DFT results

Within DFT-r2SCAN, Co5PdSe8 (F-43m) is found to have a magnetic moment per atom of 0.08 Bohr magnetons per atom.